Task: estimate the r2SCAN result for ReNiB2 (Amm2).
Answer: conventional cell volume (8 atoms) 72.35 Å³

Q: What does r2SCAN give for Rb2HgGeSe4 (I-42m)?
A: The conventional cell volume (Z = 2) is 482.7 Å³.

Task: estimate the PBEsol result for Fe2Pd4SeS3 (Cm).
Answer: unit cell volume 283.2 Å³ and number of atoms in the cell 20

Q: What does PBE give for HoNi4B (P6/mmm)?
A: The volume of the unit cell (12 atoms) is 147.2 Å³.

Task: estimate the SevenNet-0 (machine-learned potential) result for MgPt5Pd2 (I4/mmm).
Answer: cell volume V 250.6 Å³ and number of atoms in the cell 16

Task: estimate the PBEsol result for MgZn2Se3 (I-4m2).
Answer: unit-cell volume (Z = 2) 282.9 Å³ and volume per atom 23.57 Å³

Task: estimate the PBE+D3 result for rutile zinc(II) fluoride.
Answer: unit-cell volume (6 atoms) 71.76 Å³

Task: estimate the r2SCAN result for CoCu2 (Fm-3m).
Answer: unit cell volume (12 atoms) 169.1 Å³

Task: estimate the PBEsol result for ZrNbAlC (P-6m2).
Answer: conventional cell volume (8 atoms) 123.9 Å³ and volume per atom 15.49 Å³

Task: estimate the PET-OMat-S (machine-learned potential) result for ScTiPd2 (P4/mmm).
Answer: unit-cell volume 68.87 Å³ and number of atoms in the cell 4

Task: estimate the rev-vdW-DF2 result for C2H4FNS (P-1).
Answer: unit cell volume (18 atoms) 199.7 Å³

Q: What does PBE give for Ga5AlAs6 (Cm)?
A: The unit cell volume (24 atoms) is 573.9 Å³.

Q: What does r2SCAN+U give for SrV4O9 (P4/n)?
A: The cell volume V (28 atoms) is 371.8 Å³ and the volume per atom is 13.28 Å³.

Q: What does r2SCAN give for MnCo2As2 (P-3m1)?
A: The conventional cell volume (Z = 1) is 74.24 Å³.

Q: What does r2SCAN+rVV10 give for Li3BaCuSe3 (Cmme)?
A: The volume of the conventional unit cell (32 atoms) is 646.1 Å³.

Q: What does r2SCAN give for CoAuGa3 (P4/nmm)?
A: The unit-cell volume is 158.6 Å³ and the number of atoms in the cell is 10.

Q: What does SG4 give for In4GaAs5 (Imm2)?
A: The unit cell volume is 538.9 Å³, the number of atoms in the cell is 20 and the volume per atom is 26.94 Å³.

Task: estimate the PBE+U result for MgZnCrO4 (P4322).
Answer: cell volume V (Z = 4) 306.0 Å³

Task: estimate the mBEEF result for hexagonal close-packed aluminium.
Answer: volume of the unit cell 32.49 Å³ and number of atoms in the cell 2

Task: estimate the r2SCAN+U result for FeO2 (R-3).
Answer: cell volume V (hexagonal axes) 340.9 Å³ and number of formula units Z 12

Q: What does r2SCAN give for Ba4SrAu2O8 (I4/mmm)?
A: The unit cell volume (30 atoms) is 511.2 Å³.

Task: estimate the revPBE0 result for Ag2HgSiSTe3 (Cm).
Answer: volume of the conventional unit cell 491.5 Å³, number of formula units Z 2 and volume per atom 30.72 Å³

Q: What does PET-OMat-S (machine-learned potential) give for tetrataenite (NiFe)?
A: The volume of the conventional unit cell (2 atoms) is 22.38 Å³.

Q: What does PBEsol give for ReB (Pnma)?
A: The conventional cell volume is 80.94 Å³ and the number of atoms in the cell is 8.

Task: estimate the MACE-MPA-0 (machine-learned potential) result for AlTaN2O (C2/m).
Answer: volume of the unit cell 240.5 Å³, number of formula units Z 4 and volume per atom 12.02 Å³

Q: What does r2SCAN give for BaCo2N2 (I4/mcm)?
A: The unit cell volume (Z = 4) is 328.4 Å³ and the volume per atom is 16.42 Å³.

Q: What does r2SCAN+rVV10 give for Sr2SnSbAs (P21/m)?
A: The unit-cell volume (Z = 2) is 340.1 Å³ and the volume per atom is 34.01 Å³.

Task: estimate the r2SCAN result for HgZr2AsTe2 (P-3m1).
Answer: unit cell volume (Z = 1) 169.0 Å³ and volume per atom 28.17 Å³

Q: What does r2SCAN give for CaMg2Bi2 (Fmmm)?
A: The unit cell volume (Z = 4) is 593.6 Å³ and the volume per atom is 29.68 Å³.

Q: What does LDA give for TiMoN (Pmn21)?
A: The conventional cell volume (Z = 2) is 69.72 Å³ and the volume per atom is 11.62 Å³.

Task: estimate the PBEsol result for La2Ni3Ge (R-3m).
Answer: unit cell volume (hexagonal axes) 303.4 Å³ and number of atoms in the cell 18

Task: estimate the r2SCAN result for Ba2CuCl6 (I4/mmm).
Answer: cell volume V 454.2 Å³, number of formula units Z 2 and volume per atom 25.23 Å³